{"formula": "CoRhAl5", "sg": "R3m", "xc": "PBEsol+DMFT", "electronic heat capacity coefficient [mJ/(mol K²)]": 15.526}
{"formula": "CaLa2RhS5O", "sg": "P1", "xc": "PBEsol+DMFT", "electronic heat capacity coefficient [mJ/(mol K²)]": 3.60}